Simulation summary

Calculations on Yb2Te5O13 (P-1) with r2SCAN+rVV10 yield an effective density of valence states at 300 K of 2.7e+20 per cm³ and a distance to the next valence band of its spin of 0.06 eV.